Computed values

ZnCoO$_{2}$ (space group No. 115) by r2SCAN+U -> volume of the unit cell 47.44 Å³, number of atoms in the cell 4
K$_{2}$CoO$_{3}$ (space group No. 12) by r2SCAN+U -> unit-cell volume 409.0 Å³, number of formula units Z 4
Li$_{4}$AgBr$_{5}$ (space group No. 160) by r²SCAN -> volume of the conventional unit cell (hexagonal axes) 782.4 Å³, number of atoms in the cell 30, volume per atom 26.08 Å³
Ru$_{3}$Rh (space group No. 25) by BLYP -> unit cell volume 58.32 Å³, number of formula units Z 1